When Pd2CuZn2Ga in Pmc21 is calculated with r2SCAN, the magnetic moment is 0.00 μB per formula unit.
When N2O3 (dinitrogen trioxide) in P212121 is calculated with HSE06+D3, the magnetic moment is 0.00 μB per formula unit.
When KLiBaZnF6 in F-43m is calculated with r2SCAN, the magnetic moment is 0.00 μB per formula unit.
We ran r2SCAN on Li2PtGa in F-43m and found that its magnetic moment is 0.00 μB per formula unit.
We ran r2SCAN on Ti7Al3B20 in Pmmm and found that its magnetic moment is 0.00 μB per formula unit.
We ran HSEsol on Ba2AgP in Fm-3m and found that its magnetic moment is 0.00 μB per formula unit.
We ran r2SCAN+rVV10 on Mg2ZnO3 in Immm and found that its magnetic moment is 0.00 μB per formula unit.
We ran r2SCAN+rVV10 on KSnBiAs2 in P3m1 and found that its magnetic moment is 0.00 μB per formula unit.